{"compound": "tetragonal strontium hafnium tin oxide Sr₂HfSnO₆", "space_group": "P4/mcc, tetragonal", "method": "r2SCAN meta-GGA", "volume of the conventional unit cell [Å³]": 269.0, "number of formula units Z": 2}
{"compound": "tetragonal GST124", "space_group": "I4̄m2, tetragonal", "method": "DFT (PBEsol)", "volume of the conventional unit cell (Z = 2) [Å³]": 429.9}
{"compound": "monoclinic intermetallic Mg₅Tl", "space_group": "Cm, monoclinic", "method": "r2SCAN meta-GGA", "volume of the conventional unit cell (Z = 6) [Å³]": 838.1}
{"compound": "trigonal potassium hexafluorostannate(IV)", "space_group": "P3̄m1, trigonal", "method": "WC", "volume of the conventional unit cell [Å³]": 140.1, "number of atoms in the cell": 9}
{"compound": "Dy2MnIr3", "space_group": "P63/mmc", "method": "r2SCAN meta-GGA", "volume of the conventional unit cell (Z = 2) [Å³]": 211.9}
{"compound": "rutile magnesium fluoride", "space_group": "P4₂/mnm, tetragonal", "method": "DFT-LDA", "volume of the conventional unit cell [Å³]": 62.57, "number of atoms in the cell": 6}
{"compound": "monoclinic Cu₂CaSiSSe₃", "space_group": "Cm, monoclinic", "method": "DFT (PBEsol)", "volume of the conventional unit cell [Å³]": 345.2, "number of atoms in the cell": 16}
{"compound": "trigonal lead cadmium zinc selenide PbCdZnSe₃", "space_group": "P3m1, trigonal", "method": "PET-OMat-S (machine-learned potential)", "volume of the conventional unit cell [Å³]": 184.4, "number of formula units Z": 1}